DFT results

When orthorhombic Li<sub>3</sub>BaSr<sub>2</sub>BiSb<sub>2</sub> [Amm2] is calculated with hybrid DFT (HSE06), the computed band-gap energy is 1.36 eV.

When the point defect V<sub>Se</sub><sup>0</sup> in monoclinic RbBi<sub>4</sub>Se<sub>7</sub> [C2/m] is calculated with r²SCAN+rVV10, the change in net spin moment caused by a single vacancy is 0.00 μ_B.

When Ti3Cu4Si4 [Immm] is calculated with DFT (r2SCAN), the mean atoms-in-molecules (AIM) basin volume for Ti is 10.6 Å³, the mean atoms-in-molecules (AIM) basin volume for Cu is 13.0 Å³ and the mean atoms-in-molecules (AIM) basin volume for Si is 16.3 Å³.

We ran DFT (r2SCAN) on the (100) face of monoclinic Sr<sub>2</sub>Ir<sub>3</sub>O<sub>8</sub> [C2/m] and found that its energy of hydrogen adsorption with the regularized-restored SCAN (r²SCAN) functional is -0.56 eV, its ΔE_CH<sub>3</sub>* (r2SCAN) is 0.81 eV and its r2SCAN adsorption energy of H relative to that of CH<sub>3</sub> is -1.37 eV.

We ran r²SCAN+rVV10 on InSe(0001) (P-6m2) deposited on rhombohedral Al<sub>2</sub>O<sub>3</sub>(0001) and found that its W<sub>sep</sub> is 0.371 J m-2, its shortest nearest-neighbor distance across the interface is 2.79 Å and its interface dipole potential step ΔV is -0.294 eV.

We ran r²SCAN+rVV10 on rhombohedral ZnGeO<sub>3</sub>(0001) deposited on rhombohedral CaCO<sub>3</sub>(0001) and found that its W<sub>sep</sub> is 1.10 J m-2, its shortest nearest-neighbor distance across the interface is 2.00 Å and its interface dipole potential step ΔV is 1.15 eV.

We ran r²SCAN+rVV10 on rhombohedral Tl<sub>4</sub>SmY<sub>3</sub>S<sub>8</sub> [R-3m] and found that its hole eff. mass (ab plane) is 0.58 m_0 and its c-axis hole effective mass is 0.21 m_0.

We ran r²SCAN+U on cubic Rb<sub>2</sub>NaCeCl<sub>6</sub> [Fm-3m] and found that its formation enthalpy is -2.39 eV atom⁻¹.

When tetragonal BiGaAlSe<sub>4</sub> [P4/nnc] is calculated with r²SCAN with spin–orbit coupling, the valence-band spin-splitting energy is 0.00 meV, the valence-band spin-splitting coefficient α is 0.00 eV Å, the spin-orbit-induced spin splitting in the conduction band is 0.00 meV and the linear spin-splitting coefficient of the conduction band is 0.00 eV Å.

When monoclinic NaLiAlTi(PO<sub>4</sub>)<sub>3</sub> [C2] is calculated with DFT (r2SCAN), the energy above the convex hull is 14 meV/atom, the cohesive energy is 5.65 eV atom⁻¹ and the density is 2.92 g/cm³.

When rhombohedral Y<sub>2</sub>(CN<sub>2</sub>)<sub>3</sub> [R-3c] (calculated at 300 K) is calculated with DFT (r2SCAN), the 50% quantile of the κ<sub>L</sub>-weighted phonon frequency distribution is 59 cm^-1.

When tetragonal CaGeTe<sub>2</sub> [P4/mmm] is calculated with DFT (PBEsol) (remark: doubtful), the average high-frequency dielectric constant is 31.07 and the mean long-wavelength refractive index is 5.574.

We ran DFT (PBEsol) on monoclinic Ag<sub>2</sub>SiS<sub>3</sub> [Cc] (-2% [010] uniaxial strain) and found that its computed direct band gap is 1.227 eV.

We ran DFT (r2SCAN) on ZrO<sub>2</sub> with a largely disordered Pb metal gate (remark: a learned potential made the glass) and found that its separated-electrode WF is 3.787 eV and its W<sub>sep</sub> (unrelaxed) is 0.267 J m-2.

We ran DFT (r2SCAN) on LaPt2SnSb [P4/nmm] and found that its La-5d N(E<sub>F</sub>) per eV per La atom is 0.50, its La-4f N(E<sub>F</sub>) per eV per La atom is 0.11, its Pt-5d N(E<sub>F</sub>) per eV per Pt atom is 0.21, its Sn-5s N(E<sub>F</sub>) per eV per Sn atom is 0.081, its Sn-5p N(E<sub>F</sub>) per eV per Sn atom is 0.22 and its Sb-5s N(E<sub>F</sub>) per eV per Sb atom is 0.036.

When the point defect F<sub>S</sub> in HP2-SiS<sub>2</sub> (4e site, x = 0.41, y = 0.14, z = 0.58, in the growth limit that most favours the defect) is calculated with r²SCAN with HSE06 band edges, the ΔH<sub>f</sub> (E<sub>F</sub> = E<sub>VBM</sub> + E<sub>g</sub>/2) is 1.63 eV.

We ran DFT (r2SCAN) on calcium ferrite-type MgAl<sub>2</sub>O<sub>4</sub> [Pnma] and found that its average on-site harmonic force constant for magnesium is 132 N/m, its average on-site harmonic force constant for aluminum is 352 N/m and its average on-site harmonic force constant for oxygen is 274 N/m.

When NaLiTeCl6 [P-31c] is calculated with r²SCAN+rVV10, the hole eff. mass (ab plane) is 7.5 m_0 and the c-axis hole effective mass is 38 m_0.

We ran r²SCAN+rVV10 on the (0001) face of trigonal Mg<sub>2</sub>Ga<sub>2</sub>Se<sub>5</sub> [P-3m1] (outermost layer Se, subsurface Ga) and found that its computed surface gap is 0.94 eV.

We ran DFT (r2SCAN) on TiFeCuAl [F-43m] and found that its unscreened Drude plasma frequency ħω_p is 3.89 eV, its lowest plasmon energy is 16.12 eV, its fraction of incident sunlight absorbed by an opaque specimen is 46 %, its light transmittance τ<sub>v</sub> of a 10 nm layer is 26 % and its ⟨ε<sub>2</sub>^inter⟩ (800–2500 nm) is 29.

When the point defect Sn<sub>In</sub> in orthorhombic InGaN<sub>2</sub> [Pmc2<sub>1</sub>] is calculated with r²SCAN with HSE06 band edges (remark: further charges may be stable), the (0/+1) donor level above the valence band is 1.57 eV and the (0/+1) donor level below the conduction band is 0.01 eV.

When monoclinic Li<sub>3</sub>BiMnO<sub>6</sub> [C2] is calculated with r²SCAN+U, the mean atoms-in-molecules (AIM) basin volume for Li is 3.2 Å³, the mean atoms-in-molecules (AIM) basin volume for Bi is 12.7 Å³, the mean atoms-in-molecules (AIM) basin volume for Mn is 6.7 Å³ and the mean atoms-in-molecules (AIM) basin volume for O is 14.9 Å³.

We ran DFT (r2SCAN) on tetragonal V<sub>5</sub>MoAl<sub>2</sub> [P-4m2] and found that its magnetic polarization J is 0.29 T and its spin polarization at E<sub>F</sub> is -35 %.

When Cr3Ni [Cmmm] is calculated with DFT (r2SCAN), the unscreened Drude plasma frequency ħω_p is 2.79 eV, the minimum Drude plasma frequency over polarization directions is 2.38 eV, the lowest plasmon energy is 12.48 eV, the fraction of incident sunlight absorbed by an opaque specimen is 44 %, the light transmittance τ<sub>v</sub> of a 10 nm layer is 16 % and the width of the hyperbolic region is 0.00 eV.